Computed values

When BiS2 (C2/c) is calculated with SevenNet-l3i5 (machine-learned potential), the unit cell volume (24 atoms) is 613.4 Å³.

When ZnMg3O4 (P4/mmm, #123) is calculated with LAK, the unit cell volume is 76.03 Å³ and the number of formula units Z is 1.

When RuW5Ti6 (Immm, #71) is calculated with PET-OMat-S (machine-learned potential), the unit cell volume (Z = 2) is 379.3 Å³.

We ran revPBE on HgAs2O6 (P-31m, #162) and found that its unit cell volume is 111.6 Å³, its number of atoms in the cell is 9 and its volume per atom is 12.40 Å³.

When Co3FeCa2Si2P2 (C2, #5) is calculated with optB88-vdW, the unit cell volume is 292.2 Å³ and the number of formula units Z is 2.

We ran BEEF-vdW on GaSrP (P3m1, #156) and found that its unit cell volume is 76.42 Å³ and its number of formula units Z is 1.

When Cs5Co2O7 (P-1) is calculated with r2SCAN+U, the unit cell volume is 650.2 Å³ and the number of formula units Z is 2.

We ran PET-OMAD-S (machine-learned potential) on AuInSe2 (R3m) and found that its unit cell volume (hexagonal axes) is 326.9 Å³, its number of atoms in the cell is 12 and its volume per atom is 27.24 Å³.

When FeMn5Ge2 (Amm2, #38) is calculated with DFT (PBEsol), the unit cell volume (Z = 2) is 183.5 Å³.

When rock-salt lead(II) telluride (Fm-3m, #225) is calculated with MS2, the unit cell volume (Z = 4) is 266.4 Å³.

When YAlO3 (yttrium monoaluminate) (R-3c, #167) is calculated with DFT (PBEsol), the unit cell volume (hexagonal axes) is 302.1 Å³ and the number of formula units Z is 6.

We ran SevenNet-l3i5 (machine-learned potential) on Ni2SrGe2 (I4/mmm, #139) and found that its unit cell volume is 181.3 Å³ and its number of formula units Z is 2.

When LuLiTe2 (R-3m, #166) is calculated with r2SCAN+rVV10, the unit cell volume (hexagonal axes, 12 atoms) is 328.3 Å³ and the volume per atom is 27.36 Å³.

We ran PET-OMAD-S+D3(BJ) (machine-learned potential) on Be2F3I (Cm, #8) and found that its unit cell volume is 220.1 Å³ and its number of atoms in the cell is 12.

When InCo13La6 (I4/mcm, #140) is calculated with DFT (r2SCAN), the unit cell volume is 1526 Å³ and the number of atoms in the cell is 80.

When B2 RuTi is calculated with DFT (PBE), the unit cell volume (Z = 1) is 29.26 Å³.

We ran DFT (r2SCAN) on SnCoRhCaSi (Imm2, #44) and found that its unit cell volume is 181.8 Å³, its number of formula units Z is 2 and its volume per atom is 18.18 Å³.

When V2Te3 (R-3, #148) is calculated with DFT (LDA), the unit cell volume (hexagonal axes) is 674.4 Å³, the number of formula units Z is 6 and the volume per atom is 22.48 Å³.

When CaCuAs (I41md) is calculated with rMS-RPBEl, the unit cell volume (12 atoms) is 248.4 Å³ and the volume per atom is 20.70 Å³.

We ran DFT (r2SCAN) on V3Ta3Ce2S12 (P-62m, #189) and found that its unit cell volume (20 atoms) is 403.0 Å³.

We ran PET-MAD-S 1.6 (machine-learned potential) on Heusler AlRu2Ti (Fm-3m, #225) and found that its unit cell volume is 221.9 Å³ and its number of atoms in the cell is 16.

When SnSi2 (Imma) is calculated with mBEEF, the unit cell volume (12 atoms) is 289.0 Å³.

When cubic CsPbCl3 (Pm-3m) is calculated with BLYP, the unit cell volume is 199.7 Å³ and the number of atoms in the cell is 5.

When Ga2GeSe (I-42d, #122) is calculated with hybrid DFT (HSE06), the unit cell volume (16 atoms) is 384.3 Å³ and the volume per atom is 24.02 Å³.